- Pt5Co in Amm2, No. 38: PBEsol cell volume 174.3 Å³, number of atoms in the cell 12
- ZnTaNb6 in I4/mmm, No. 139: PBEsol unit cell volume (16 atoms) 275.2 Å³
- AgScBaSe3 in P21/m, No. 11: PET-OMat-S+D3(BJ) (machine-learned potential) unit cell volume (12 atoms) 301.5 Å³
- Sc3Bi2SbO12 in P2/c, No. 13: r²SCAN+rVV10 unit-cell volume (Z = 2) 439.2 Å³
- Tl2TeBr6 in P4/mnc, No. 128: PBE volume of the conventional unit cell 651.6 Å³, number of atoms in the cell 18
- GaAu4Ca2Ge3 in P-4m2, No. 115: r²SCAN conventional cell volume 203.6 Å³, number of formula units Z 1
- Nb2NiLaO7Br in P4/mmm, No. 123: PET-OMat-S (machine-learned potential) unit cell volume 185.3 Å³, number of atoms in the cell 12
- ThCr2Si2-type Pd2BaAs2: PBEsol conventional cell volume 207.4 Å³, number of atoms in the cell 10
- NbV3C4 in Cmmm, No. 65: PBE unit cell volume (16 atoms) 153.7 Å³
- KSb2Se4 in P-1, No. 2: r²SCAN+rVV10 volume of the unit cell 409.5 Å³, number of formula units Z 2
- Cu2CdSiTe4 in Ama2: PET-OMat-S (machine-learned potential) unit cell volume (Z = 4) 920.2 Å³
- SnLa2PbO6 in R3, No. 146: LDA cell volume V (hexagonal axes) 466.0 Å³, number of atoms in the cell 30